Calculated properties

Calculations on Tb5Mg24 (I-43m) with DFT-r2SCAN yield a unit cell volume of 1424 Å³ and a number of atoms in the cell of 58.
Calculations on ClCu2I (P-4m2, no. 115) with PET-OMAD-S (machine-learned potential) yield a unit cell volume of 89.11 Å³, a number of formula units Z of 1 and a volume per atom of 22.28 Å³.
Calculations on As2Na5Rb (P3m1, no. 156) with r2SCAN0 yield a cell volume V of 224.0 Å³ and a number of formula units Z of 1.
With vdW-DF-cx, we obtain for GeS4SrZn (I-4, no. 82) a unit cell volume of 327.3 Å³ and a number of atoms in the cell of 14.
Calculations on Ge2SSe3Sn2 (R-3m, no. 166) with PET-MAD-S 1.6 (machine-learned potential) yield a unit-cell volume (hexagonal axes, 24 atoms) of 580.0 Å³.
Calculations on AlHgInTe4 (I-4, no. 82) with DFT-r2SCAN yield a volume of the unit cell (Z = 2) of 479.9 Å³ and a volume per atom of 34.28 Å³.
With optB86b-vdW, we obtain for Be (P63/mmc, no. 194) a volume of the conventional unit cell of 15.80 Å³ and a number of atoms in the cell of 2.
Calculations on MnIn2SnO6 (R3) with r2SCAN+U yield a volume of the unit cell (hexagonal axes) of 372.0 Å³ and a number of formula units Z of 3.
With DFT-HSE06, we obtain for O2Ti (P321, no. 150) a unit cell volume (Z = 9) of 273.5 Å³.
With DFT-PBEsol, we obtain for Al3As5BIn (Cm, no. 8) a volume of the conventional unit cell of 434.5 Å³ and a number of formula units Z of 2.
With DFT-r2SCAN, we obtain for GaIn4As4N (Imm2) a cell volume V of 485.9 Å³ and a number of formula units Z of 2.
With DFT-r2SCAN, we obtain for YScCu2O2Se2 (P4mm) a cell volume of 125.0 Å³ and a number of formula units Z of 1.
Calculations on VAu2 (Immm) with SevenNet-l3i5 (machine-learned potential) (remark: doubtful: it relaxed to a cell whose proportions differ from the given one's by over 8%) yield a conventional cell volume (6 atoms) of 101.5 Å³.
With r2SCAN+rVV10, we obtain for F6MgPb2 (P3m1, no. 156) a cell volume V (9 atoms) of 120.1 Å³.
Calculations on BiIn2Ni3 (P63/mmc, no. 194) with DFT-r2SCAN yield a unit-cell volume of 214.2 Å³ and a number of atoms in the cell of 12.
With BLYP, we obtain for pyrite-type RhSe2 (Pa-3) a volume of the unit cell (Z = 4) of 241.9 Å³ and a volume per atom of 20.16 Å³.